| formula | symmetry | case | method | remark | result |
|---|---|---|---|---|---|
| Cs$_{2}$Ce$_{2}$HfSe$_{6}$ | C2/m | - | r2SCAN+rVV10 shifted to the HSE06 gap | - | E$_{onset}$ (direct absorption, α = 1/μm) 2.99 eV; calculated offset of the absorption onset above the band gap 0.34 eV; E$_{onset}$ (direct absorption, α = 10/μm) 4.75 eV; α at 589 nm (direct transitions only) 0.00 per μm; maximum theoretical PV efficiency for a 0.5-micrometer-thick absorber (direct absorption only) 3.3 % |
| Mg$_{2}$AlCr$_{3}$S$_{8}$ | R-3m | - | DFT (r2SCAN) | - | E$_{form}$ -1.28 eV atom⁻¹ |
| RuIrPdPt | P4mm | - | DFT (r2SCAN) | - | plasma frequency 6.72 eV; rms electron group velocity at E$_{F}$ 5.33 ×10⁵ m/s; electrical resistivity times electron MFP 6.16 ×10⁻¹⁶ Ω m²; smallest principal plasma frequency 5.20 eV; ħω_p (max) 7.37 eV; resistivity scaling figure of merit ρλ for the best axis 5.04 ×10⁻¹⁶ Ω m² |
| BaSnCu$_{2}$P$_{2}$ | P-3m1 | - | rSCAN | doubtful: it includes the strain energy of another functional's geometry | E$_{form}$ -0.39 eV atom⁻¹ |
| La3Te2S | P-3m1 | (10-10) surface, 11.2 Å film | DFT (r2SCAN) | - | average nearest-neighbor distance 3.020 Å; film thickness t from the outermost nuclear positions 10.32 Å; smallest interatomic separation 2.831 Å |
| Rb$_{3}$Ag$_{2}$PdCl$_{9}$ | P-3m1 | - | r2SCAN+rVV10 | - | Im ε$_{inter}$ at ħω = 0.5 eV 20; Im ε$_{inter}$ at ħω = 0.75 eV 25; Im ε$_{inter}$ at ħω = 1 eV 18; Im ε$_{inter}$ at ħω = 1.25 eV 7.3; Im ε$_{inter}$ at ħω = 1.5 eV 5.6; Im ε$_{inter}$ at ħω = 2 eV 3.0 |
| Li$_{2}$Ba$_{2}$CeS$_{5}$ | C2/m | - | r2SCAN shifted to the HSE06 gap | - | n (λ = 589 nm, E at 17° to a) 2.30; n (E ∥ b, λ = 589 nm) 2.46; principal index of refraction at λ = 589 nm with vibration direction 45° from c 2.54 |
| GaSiTe$_{3}$ | P-31m | - | r2SCAN with spin–orbit coupling | The undoped crystal's own electrons and holes change the coefficient by 10 μV/K or more up to 10¹⁸ per cm³ at 300 K, up to 10¹⁹ at 600 K and up to 10²⁰ at 900 K, and the second set's often at heavier doping and lower temperature too. Those values, of which some even have their sign reversed, hang on the gap, and on giving electrons and holes the same relaxation time. r2SCAN usually makes a gap too narrow. HSE06 gives these bands a gap of 0.42 eV | intrinsic σ/τ along the a axis at 300 K 0.11 ×10¹⁸ per Ω m s; intrinsic σ/τ along the a axis at 600 K 1.4 ×10¹⁸ per Ω m s; intrinsic σ/τ along the a axis at 900 K 4.5 ×10¹⁸ per Ω m s; σ$_{cc}$/τ at zero doping and T = 300 K 0.048 ×10¹⁸ per Ω m s; σ$_{cc}$/τ at zero doping and T = 600 K 0.76 ×10¹⁸ per Ω m s; σ$_{cc}$/τ at zero doping and T = 900 K 3.0 ×10¹⁸ per Ω m s |
| W$_{2}$Ti$_{2}$S$_{7}$Se | P3m1 | biaxially strained by +3% in the (0001) plane, cell otherwise fixed | rVV10 | - | density of states N(E) averaged over approximately E$_{F}$ ± 0.4 eV 0.342 states/eV per atom; elastic strain energy 23.92 meV per atom; average in-plane stress (σ$_{xx}$ + σ$_{yy}$)/2 (tensile > 0) 6.149 GPa |
| Ni$_{2}$SiO$_{4}$ spinel | - | - | r2SCAN+U | - | average QTAIM charge of Ni 1.35 e; average QTAIM charge of Si 3.30 e; average QTAIM charge of O -1.50 e |
| Co$_{4}$NiSi$_{5}$ | P4/m | nickel-site platinum, on 1 of 4 sublattice sites | DFT (r2SCAN) | doubtful: the cells may differ in a second way, such as a distortion that only some of them made, so their differences needn't come from the stated change | density of states N(E) averaged over approximately E$_{F}$ ± 0.4 eV 0.388 states/eV per atom; spin polarization around the Fermi energy -27.06 %; total spin moment per cell 9.992 μ_B; largest atomic spin magnetic moment 1.054 μ_B |
| ZrMnAl$_{2}$ | Cmcm | - | DFT (r2SCAN) | - | CIELAB lightness L* 78; color coordinate a* 1; b* value 1; CIELAB chroma 1 |
| InAlP$_{2}$ | I-42d | phosphorus-site carbon, in the growth environment that most promotes this defect | r2SCAN with HSE06 band edges | - | formation energy (charge +1, Fermi level at VBM) 3.22 eV; formation energy (charge 0, Fermi level at VBM) 2.93 eV; formation energy (charge -1, Fermi level at VBM) 2.99 eV |
| MgAg3Zn3 | P63/m | - | PET-MAD-S 1.6 (machine-learned potential) | - | G$_{Hill}$ 27.87 GPa; VRH Young's modulus 75.25 GPa; elastic constant C$_{11}$ 118.7 GPa; elastic constant C$_{12}$ 69.49 GPa; elastic constant C$_{13}$ 61.05 GPa; elastic constant C$_{33}$ 133.8 GPa |
| Zr$_{2}$V$_{3}$Ir | R-3m | vanadium-site molybdenum, on 1 of 12 sublattice sites | TM | doubtful: it includes the strain energy of another functional's geometry | substitution energy E$_{sub}$ 0.19 eV |
| Pd$_{3}$Pt$_{4}$Sb | I4/mmm | - | DFT (r2SCAN) | - | number of electrons in occupied 5p states per Sb atom 3.0; mean energy of the filled antimony 5p states measured from the Fermi level -5.62 eV |
| Hg$_{2}$SSe | P-4m2 | in the Cd$_{2}$SSe lattice | PET-MAD-S 1.6 (machine-learned potential) | - | softest optical mode frequency at q = 0 (negative if unstable) 15.66 cm⁻¹ |
| body-centered cubic Nb(110)/face-centered cubic Al(110) interface | - | - | r2SCAN+rVV10 | - | ideal work of separation 3.62 J/m²; shortest distance across the interface 2.70 Å; Φ(Nb) − Φ(Al) 0.553 eV |
| Ti$_{4}$NbC$_{3}$N$_{2}$ | R-3m | - | DFT (r2SCAN) | metallic, and in good metals electrons carry most of the heat | ratio of bulk to shear moduli (K/G) 1.37; longitudinal sound velocity v$_{L}$ 9.90 km/s; transverse elastic wave velocity v$_{t}$ 6.02 km/s; v$_{m}$ 6.65 km/s; Debye characteristic temperature 915 K; theoretical minimum κ$_{L}$ 2.6 W m⁻¹ K⁻¹ |
| BaBe$_{2}$H$_{6}$ | C2/c | - | DFT (r2SCAN) | - | ΔE$_{hull}$ 46 meV per atom; energy of cohesion 2.96 eV atom⁻¹; ρ 2.84 g cm⁻³ |
| Fe$_{2}$IrPd | P4/mmm | - | DFT (r2SCAN) | - | total magnetic moment per atom 0.00 Bohr magnetons per atom |
| C$_{8}$H$_{7}$O$_{2}$RbTe | P2$_{1}$/c | - | r2SCAN+rVV10 | - | ΔE$_{hull}$ 238 meV per atom; energy of cohesion 4.85 eV atom⁻¹; ρ 2.42 g cm⁻³; energy of formation including the spin-orbit interaction -0.263 eV atom⁻¹ |
| tetragonal Bi$_{2}$O$_{2}$Se(103) covered by cubic ThO$_{2}$(110) | - | - | r2SCAN+rVV10 with HSE06 band edges | - | valence band discontinuity ΔE$_{v}$ (positive if higher in ThO$_{2}$) -1.53 eV; conduction band discontinuity ΔE$_{c}$ (positive if higher in ThO$_{2}$) 3.56 eV |
| Na$_{3}$Y$_{4}$AgSe$_{6}$S$_{2}$ | P3m1 | - | DFT (r2SCAN) | - | total magnetic moment per atom 0.00 Bohr magnetons per atom |
| Sr$_{2}$SeS | R-3m | - | r2SCAN+rVV10 | - | Sr-site V$_{zz}$ 0.045 ×10²¹ V/m²; Sr quadrupolar asymmetry parameter η$_{Q}$ 0.00; Sr quadrupolar coupling constant C$_{Q}$ (absolute value) 0.332 MHz; highest-frequency Sr NQR line 0.055 MHz; Se-site V$_{zz}$ 1.27 ×10²¹ V/m²; Se quadrupolar asymmetry parameter η$_{Q}$ 0.00 |
| HfCuP | P-6m2 | - | DFT (r2SCAN) | without LO-TO splitting | highest optical phonon frequency at Γ 412 cm⁻¹ |
| ScCoSi | Pnma | - | DFT (r2SCAN) | - | ρ 5.04 g cm⁻³; signed distance to the hull of all other phases (positive above) -58 meV per atom; energy of cohesion 5.26 eV atom⁻¹; density of states at the Fermi energy 0.33 per eV per atom |
| Cs$_{3}$RbRu$_{2}$O$_{8}$ | P-3m1 | - | DFT (r2SCAN) | - | ΔE$_{hull}$ 3 meV per atom; energy of cohesion 4.21 eV atom⁻¹; ρ 4.36 g cm⁻³ |
| Ge$_{2}$TeS$_{3}$ | C2 | - | r2SCAN-L | - | volume 27.2 Å3/atom |
| Na$_{2}$Cr$_{2}$O$_{7}$ | P-1 | - | hybrid DFT (HSE06) | - | calculated band gap 4.02 eV |
| VFe2Ni9 | P4/mmm | - | DFT (r2SCAN) | - | d(log moment)/d(log volume) 0.52; bulk modulus 221 GPa |
| LiRh$_{3}$Ge$_{6}$ | P-3m1 | - | DFT (r2SCAN) | - | total magnetic moment per atom 0.00 Bohr magnetons per atom |